First-principles data

NiWF₆ [R-3] was studied in PBEsol+SOC, where its net magnetic moment equals 0.14 μB/formula unit.
Fe2PtAu [P4/mmm] was studied in PBEsol, where its net magnetic moment equals 6.15 μB/formula unit.
Mg2Ir3Te6 [P-31m] was studied in PBEsol, where its net magnetic moment equals 0.00 μB/formula unit.
Within r²SCAN, chromium gallium carbide [P6₃/mmc] is found to have a net magnetic moment of 0.00 μB/formula unit.